We ran vdW-DF-cx on VAlBi (space group P3$_1$12, trigonal) (remark: another spin order may be lower) and found that its total spin moment is 0.63 μB per formula unit.
We ran r2SCAN on CaMnIrGe2 (space group I-4m2) (remark: other calculations of this phase find no net moment) and found that its total spin moment is 2.88 μB per formula unit.
We ran r2SCAN+rVV10 on K$_3$LuI$_6$ (space group C2, monoclinic) and found that its total spin moment is 0.00 μB per formula unit.
We ran r2SCAN on Sc$_3$WFe$_8$ (space group R3m, rhombohedral) and found that its total spin moment is 14.72 μB per formula unit.
When cubic double perovskite barium yttrium niobate is calculated with r2SCANh, the total spin moment is 0.00 μB per formula unit.
We ran PBEsol on RhNi$_7$ (space group Fm-3m, cubic) and found that its total spin moment is 5.41 μB per formula unit.
When NaCl-type stannous selenide is calculated with r2SCAN+rVV10, the total spin moment is 0.00 μB per formula unit.
We ran r2SCAN+rVV10 on LuTaO4 (space group Pbcn) and found that its total spin moment is 0.00 μB per formula unit.